- inverse spinel Ni₂FeS₄ (#74): hybrid DFT (HSE06) calculated band gap 0.00 eV
- CdCN2 (I-42d), -1.5% biaxial strain in the (100) plane: HISS calculated band gap 4.48 eV
- Pd₅B₂ (100) [C2/c]/ZnS (110) [F-43m] junction: r2SCAN+rVV10 (remark: this method failed a lab check: work of separation) work of separation 1.24 J/m²
- GaNbF₆ (#148): DFT (r2SCAN) (remark: has imaginary modes) most imaginary phonon frequency -40 cm-1, highest phonon frequency 697 cm-1, highest longitudinal phonon frequency at gamma 696 cm-1
- LaCuMg2S4 (Cmcm), holes: r2SCAN + spin-orbit coupling Seebeck coefficient at 300 K (doping 1e+18 per cm³) 507 μV/K, Seebeck coefficient at 300 K (doping 1e+19 per cm³) 314 μV/K, Seebeck coefficient at 300 K (doping 1e+20 per cm³) 157 μV/K, Seebeck coefficient at 300 K (doping 1e+21 per cm³) 51 μV/K
- YAgCu (I4mm): PET-OMAD-S (machine-learned potential) volume 18.8 Å³/atom
- CsAu (#225), (210) slab: r2SCAN+rVV10 surface energy 0.24 J/m2
- Mg₃IrO₅ (#113): DFT (r2SCAN) volume 9.9 Å³/atom
- K₂LiAlH₆ (#166): DFT (r2SCAN) nearest neighbours (Al–H) 1.75 Å, nearest neighbours (Li–H) 2.01 Å, nearest neighbours (K–H) 2.79 Å
- Y₆In₂O (#225): LAK density of states within about 0.2 eV of the Fermi level 0.953 states/eV per atom
- Hf₅Ga₆ (#65): DFT (r2SCAN) states at Fermi level with spin-orbit coupling 0.45 per eV per atom
- AlF₃ (01-12) [R-3c] on a SnO₂ (100) [P4₂/mnm] substrate: r2SCAN+rVV10 with HSE06 band edges valence offset (film less substrate) -2.33 eV, conduction offset (film less substrate) 5.57 eV